{"compound": "BaPtZnAl₂", "space_group": "I4mm, tetragonal", "method": "HSEsol+SOC", "volume of the unit cell (10 atoms) [Å³]": 213.7}
{"compound": "InAlO₂", "space_group": "R3̄m, rhombohedral", "method": "r²SCAN", "unit-cell volume (hexagonal axes) [Å³]": 140.5, "number of atoms in the cell": 12}
{"compound": "Au", "space_group": "Fm-3m", "method": "PET-OMat-S (machine-learned potential)", "unit cell volume [Å³]": 71.75, "number of atoms in the cell": 4}
{"compound": "BaN₄", "space_group": "Pnma, orthorhombic", "method": "r²SCAN", "unit cell volume (20 atoms) [Å³]": 373.0}
{"compound": "CuFeSe2", "space_group": "P-42m", "method": "GGA-PBE", "conventional cell volume (8 atoms) [Å³]": 171.6}
{"compound": "Bi7Te", "space_group": "R-3m", "method": "r²SCAN+rVV10", "unit cell volume (hexagonal axes, 96 atoms) [Å³]": 3368}
{"compound": "VWC₂", "space_group": "P6̄m2, hexagonal", "method": "r²SCAN", "unit-cell volume [Å³]": 156.0, "number of formula units Z": 4, "volume per atom [Å³]": 9.750}
{"compound": "Ag₂SnTe₂", "space_group": "P6₃/mmc, hexagonal", "method": "r²SCAN+rVV10", "cell volume V [Å³]": 547.2, "number of formula units Z": 4}
{"compound": "WReTe₄", "space_group": "P6̄m2, hexagonal", "method": "rev-vdW-DF2", "unit cell volume [Å³]": 154.1, "number of formula units Z": 1}
{"compound": "Cu₂Sn", "space_group": "P3̄m1, trigonal", "method": "PET-OMAD-S (machine-learned potential)", "remark": "doubtful", "cell volume V [Å³]": 92.42, "number of formula units Z": 2, "volume per atom [Å³]": 15.40}
{"compound": "SrAlSbO₄", "space_group": "P4/nmm, tetragonal", "method": "r²SCAN", "volume of the conventional unit cell [Å³]": 201.2, "number of atoms in the cell": 14, "volume per atom [Å³]": 14.37}
{"compound": "RbNi₂Se₂", "space_group": "I4/mmm, tetragonal", "method": "GGA-PBE", "volume of the unit cell (Z = 2) [Å³]": 219.4}
{"compound": "Rb₂PdC₂", "space_group": "P3̄m1, trigonal", "method": "GGA-PBEsol", "cell volume V [Å³]": 129.0, "number of formula units Z": 1}
{"compound": "HgTe", "space_group": "F-43m", "method": "optB88-vdW", "cell volume V [Å³]": 301.9, "number of formula units Z": 4, "volume per atom [Å³]": 37.74}
{"compound": "V₃AsN", "space_group": "Cmcm, orthorhombic", "method": "GGA-PBEsol", "unit cell volume [Å³]": 231.4, "number of atoms in the cell": 20}
{"compound": "Pb₃ZrTi₂O₉", "space_group": "Pmm2, orthorhombic", "method": "r²SCAN", "volume of the conventional unit cell (Z = 1) [Å³]": 204.2}
{"compound": "Hg₃ZnSe₄", "space_group": "R3m, rhombohedral", "method": "MACE-MPA-0 (machine-learned potential)", "cell volume V (hexagonal axes) [Å³]": 698.5, "number of atoms in the cell": 24}
{"compound": "Ge₂SeTe", "space_group": "Pmn2₁, orthorhombic", "method": "rev-vdW-DF2", "cell volume V [Å³]": 207.0, "number of formula units Z": 2}
{"compound": "Ti7C5As4", "space_group": "R-3m", "method": "r²SCAN", "cell volume V (hexagonal axes) [Å³]": 619.2, "number of atoms in the cell": 48, "volume per atom [Å³]": 12.90}
{"compound": "YGaN₂", "space_group": "P3m1, trigonal", "method": "PET-OMat-S (machine-learned potential)", "conventional cell volume [Å³]": 60.64, "number of atoms in the cell": 4}
{"compound": "Bi₄SSe₅", "space_group": "Cm, monoclinic", "method": "PET-MAD-S 1.6+D3(BJ) (machine-learned potential)", "cell volume V [Å³]": 567.1, "number of atoms in the cell": 20}
{"compound": "V2Pt6B", "space_group": "Fm-3m", "method": "MACE-MPA-0 (machine-learned potential)", "volume of the unit cell (36 atoms) [Å³]": 530.1}
{"compound": "zinc-blende GaN", "method": "rev-vdW-DF2", "unit-cell volume [Å³]": 94.42, "number of atoms in the cell": 8, "volume per atom [Å³]": 11.80}
{"compound": "Fe₂BeSi₂", "space_group": "P4/mmm, tetragonal", "method": "r²SCAN+rVV10", "unit cell volume (Z = 1) [Å³]": 55.65}
{"compound": "BaCaF₄", "space_group": "R3̄m, rhombohedral", "method": "MACE-MPA-0 (machine-learned potential)", "cell volume V (hexagonal axes) [Å³]": 313.6, "number of formula units Z": 3}
{"compound": "SrMn₃O₇", "space_group": "Pmmn, orthorhombic", "method": "PBE+U", "unit cell volume [Å³]": 303.6, "number of atoms in the cell": 22, "volume per atom [Å³]": 13.80}
{"compound": "ScAlCO", "space_group": "P-3m1", "method": "r²SCAN", "conventional cell volume (8 atoms) [Å³]": 93.20}
{"compound": "Ti₈NiCd₃", "space_group": "P4/mmm, tetragonal", "method": "GGA-PBEsol", "unit-cell volume (Z = 1) [Å³]": 201.6, "volume per atom [Å³]": 16.80}
{"compound": "G-phase MnAl₁₂", "method": "r²SCAN", "unit cell volume [Å³]": 414.7, "number of atoms in the cell": 26}
{"compound": "ScZrRu", "space_group": "Cmcm, orthorhombic", "method": "r²SCAN", "unit-cell volume (Z = 4) [Å³]": 229.1}
{"compound": "In4AlP2Sb3", "space_group": "C2", "method": "GGA-PBEsol", "volume of the conventional unit cell [Å³]": 585.8, "number of formula units Z": 2}
{"compound": "Mo₂Ni₃Si", "space_group": "R3̄m, rhombohedral", "method": "r²SCAN", "unit-cell volume (hexagonal axes) [Å³]": 216.2, "number of atoms in the cell": 18}